DFT results

bilayer CaThBr6 by r2SCAN+rVV10 (remark: this method failed a lab check: normal stiffness) -> normal stiffness 49.9 GPa/nm